Computed values

Cd4Zn3S6Se [R3m], under biaxial strain of -1% in the (0001) plane
functional: HSE06
remark: without LO-TO splitting
top optical phonon: 335 cm⁻¹

Na2CeCdO4 [P2/m]
functional: r2SCAN
calculated least direct gap: 2.31 eV